{"compound": "MgZrFeGe₂", "space_group": "#12", "method": "r2SCAN+rVV10", "ΔH_f [eV per atom]": -0.3}